Compound, Space group, Functional, Result
Y6Pt2Se3S, C2/m, r2SCAN, elastic constant (C44) 39.2 GPa; elastic constant (C55) 37.3 GPa; elastic constant (C66) 39.3 GPa; elastic constant (C15) -11.5 GPa; elastic constant (C25) 11.2 GPa; elastic constant (C35) -1.3 GPa
ZrAu2Zn6, C2/m, r2SCAN, elastic constant (C11) 190 GPa; elastic constant (C12) 88.1 GPa; elastic constant (C13) 84.5 GPa; elastic constant (C22) 141 GPa; elastic constant (C23) 63.4 GPa; elastic constant (C33) 136 GPa
C10H8ClMnN3O2, P-1, r²SCAN+rVV10, elastic constant (C24) 0.9 GPa; elastic constant (C25) -0.1 GPa; elastic constant (C26) 4.0 GPa; elastic constant (C34) 1.0 GPa; elastic constant (C35) -3.8 GPa; elastic constant (C36) 1.8 GPa
BaMgPdZn2, Imm2, r2SCAN, elastic constant (C11) 63.2 GPa; elastic constant (C12) 33.9 GPa; elastic constant (C13) 41.7 GPa; elastic constant (C22) 67.7 GPa; elastic constant (C23) 42.4 GPa; elastic constant (C33) 66.5 GPa